Simulation summary

crystal & symmetry & theory & remark & result \\
\hline
NbRuRhAl & P4mm & PET-MAD-S 1.6 (machine-learned potential) & without LO-TO splitting & highest zone-center phonon frequency 354 cm-1 \\
α-FeSi$_{2}$ on Si(110), with As segregated at the interface & - & r2SCAN meta-GGA & - & interface energy 1.24 J/m² \\